We ran r2SCAN meta-GGA on Hf₆Cu₇Zn₁₆ (space group #225) and found that its unit cell volume (116 atoms) is 1695 Å³.
When EuNi₃N₃ (space group #148) is calculated with r2SCAN+rVV10, the unit-cell volume (hexagonal axes) is 1079 Å³, the number of atoms in the cell is 84 and the volume per atom is 12.84 Å³.
We ran GGA-PBE on Mn₃Pt₃SbP₂ (space group #174) and found that its cell volume V (9 atoms) is 143.6 Å³.
When Cd₂₃Be₆GeSe₃₀ (space group #1) is calculated with HSEsol, the unit cell volume (60 atoms) is 1513 Å³.
When In2GaN3 (space group Immm) is calculated with r2SCAN meta-GGA, the cell volume is 139.7 Å³, the number of formula units Z is 2 and the volume per atom is 11.64 Å³.
We ran r2SCAN meta-GGA on PtHf₇V₈W₄O₄₈ (space group #1) and found that its unit cell volume (68 atoms) is 1168 Å³.
When Ag₆GeF₁₂ (space group #148) is calculated with r2SCAN meta-GGA, the unit cell volume (hexagonal axes, 57 atoms) is 835.1 Å³.
When CaLaAu2As2 (space group P-3m1) is calculated with r2SCAN+rVV10, the unit-cell volume (6 atoms) is 137.3 Å³.
We ran r2SCAN meta-GGA on InGaN₂ (space group #156) and found that its cell volume V (4 atoms) is 54.00 Å³.
We ran MS0 on ScP₂ (space group #191) and found that its cell volume (3 atoms) is 51.06 Å³.
We ran DFT-LDA on AuInSe₂ (space group #1) and found that its unit cell volume (Z = 2) is 193.5 Å³ and its volume per atom is 24.19 Å³.
We ran r2SCAN meta-GGA on NdRu₂O₅ (space group #62) and found that its volume of the conventional unit cell is 364.2 Å³ and its number of atoms in the cell is 32.
When Au3VSe4 (space group P-43m) is calculated with SCAN, the cell volume is 206.4 Å³ and the number of formula units Z is 1.
When CoPtNi (space group I4mm) is calculated with r2SCAN meta-GGA, the unit-cell volume (Z = 2) is 74.65 Å³.
We ran PET-OMAD-S (machine-learned potential) on BaPd₂Ge (space group #166) and found that its unit cell volume (hexagonal axes, Z = 3) is 272.9 Å³.
We ran GGA-PBE on K₃NaH₄ (space group #221) and found that its unit cell volume is 166.4 Å³ and its number of formula units Z is 1.
When RbTlCl₄ (space group #88) is calculated with r2SCAN meta-GGA, the unit-cell volume is 799.0 Å³, the number of atoms in the cell is 24 and the volume per atom is 33.29 Å³.
We ran GGA-PBEsol on Ba2Mg2Al (space group C2/m) and found that its volume of the unit cell (Z = 2) is 338.2 Å³.
When IrSi (space group #186) is calculated with PET-OMAD-S (machine-learned potential), the cell volume is 74.33 Å³, the number of formula units Z is 2 and the volume per atom is 18.58 Å³.
When Pb₃PO₄F₃ (space group #1) is calculated with GGA-PBEsol, the unit-cell volume is 203.9 Å³, the number of atoms in the cell is 11 and the volume per atom is 18.54 Å³.
When WMo₃Te₈ (space group #44) is calculated with rev-vdW-DF2, the volume of the unit cell (24 atoms) is 609.0 Å³.
We ran GGA-PBEsol on Ba₂Nb₂Se₂OF₂ (space group #139) and found that its unit-cell volume is 340.8 Å³ and its number of formula units Z is 2.
We ran r2SCAN+U on Rb₂ZnMnF₆ (space group #225) and found that its volume of the conventional unit cell (40 atoms) is 581.2 Å³.
We ran DFT-LDA on CSe2 (space group P42/mnm) and found that its unit-cell volume (Z = 2) is 155.1 Å³.
We ran PET-OMAD-S (machine-learned potential) on Sc5GeSe3S2 (space group Cm) and found that its volume of the conventional unit cell is 450.0 Å³, its number of atoms in the cell is 22 and its volume per atom is 20.46 Å³.
When U₂Co₆Al₁₉ (space group #12) is calculated with r2SCAN meta-GGA, the volume of the conventional unit cell is 1641 Å³ and the number of formula units Z is 4.
We ran PET-OMAD-S (machine-learned potential) on MgCdSi2Sb4 (space group I-4) and found that its cell volume is 476.2 Å³ and its number of formula units Z is 2.
When HfZr₂N₃ (space group #139) is calculated with PET-OMAD-S (machine-learned potential), the unit cell volume is 139.7 Å³ and the number of formula units Z is 2.
When La3NiSb4Te2 (space group P4/nmm) is calculated with r2SCAN meta-GGA, the unit cell volume is 577.0 Å³ and the number of formula units Z is 2.
We ran GGA-PBEsol on ZrN (space group P63/mmc) and found that its volume of the unit cell (4 atoms) is 46.89 Å³.
When Ba₂Ga₂O₅ (space group #74) is calculated with r2SCAN+U, the cell volume (36 atoms) is 519.8 Å³ and the volume per atom is 14.44 Å³.
We ran GGA-PBEsol on WSiC₂ (space group #115) and found that its unit-cell volume (4 atoms) is 46.77 Å³ and its volume per atom is 11.69 Å³.